DFT results

GaCuF₄ (R-3m, no. 166) was studied in SevenNet-0 (machine-learned potential), where its conventional cell volume (hexagonal axes, Z = 3) equals 203.6 Å³.
Al₂IrRu₃Ti₂ (P4/mmm, no. 123) was studied in r2SCAN, where its unit cell volume equals 111.0 Å³ and its number of atoms in the cell equals 8.
Within r2SCAN, SrGaGe (P63/mmc) is found to have a unit cell volume of 298.6 Å³ and a number of atoms in the cell of 12.
AuAgLi₆O₂ (P-6m2, no. 187) was studied in r2SCAN50, where its cell volume V equals 155.7 Å³ and its number of formula units Z equals 1.
zirconium(IV) fluoride (Cmcm, no. 63) was studied in r2SCAN+rVV10, where its volume of the unit cell (Z = 4) equals 266.2 Å³.
orthorhombic ZnGeN2 (Pna21) was studied in PET-MAD-S 1.6+D3(BJ) (machine-learned potential), where its volume of the conventional unit cell (16 atoms) equals 179.7 Å³.
Cs4US4 (I-42m) was studied in r2SCAN+rVV10, where its cell volume equals 712.3 Å³ and its number of formula units Z equals 2.
rock-salt ScAs (Fm-3m) was studied in PET-OMAD-S (machine-learned potential), where its volume of the conventional unit cell equals 158.5 Å³ and its number of formula units Z equals 4.
Within r2SCAN+rVV10, ScMgSbO₅ (P2₁/c, no. 14) is found to have a unit cell volume of 343.7 Å³ and a number of atoms in the cell of 32.
Within LDA, Sr2TiSnO6 (I4/m) is found to have a unit cell volume of 243.7 Å³ and a number of atoms in the cell of 20.
Within r2SCAN, ZnMgO₂ (P4/mmm, no. 123) is found to have a volume of the unit cell of 38.09 Å³ and a number of formula units Z of 1.
Fe2B3 (Cmcm) was studied in MACE-MPA-0 (machine-learned potential), where its conventional cell volume (20 atoms) equals 147.8 Å³.
SnTi₂ (P6₃/mmc, no. 194) was studied in PBEsol, where its cell volume (Z = 2) equals 105.9 Å³ and its volume per atom equals 17.65 Å³.
Within BEEF-vdW, GaZn₂La₃ (Cmmm, no. 65) is found to have a cell volume V (12 atoms) of 326.6 Å³.
Within LDA, SiGe5Sb8 (Cc) is found to have a cell volume of 1654 Å³ and a number of formula units Z of 4.
Within MACE-MPA-0 (machine-learned potential), Co₃Fe (Fm-3m, no. 225) is found to have a unit cell volume of 182.8 Å³ and a number of atoms in the cell of 16.